Calculated properties

trigonal Ca-Y-Mn-Al compound Ca<sub>4</sub>Y<sub>2</sub>Mn<sub>3</sub>Al<sub>9</sub> (P-3m1, #164) by PBEsol+DMFT at 600 K with a fixed double counting => magnetic ions' share of the states at the poorer edge of the gap by DMFT, taken as 0 if there is no gap or a wide band sets it 0.00 %, mean lasting moment of the Mn atoms by DMFT 3.28 μB